Simulation summary

InAlO2 in R-3m, interstitial Cu by DFT (r2SCAN) => volume that one added Cu atom takes up 20.3 Å³, change of the cell's net moment with one Cu atom added 0.00 μB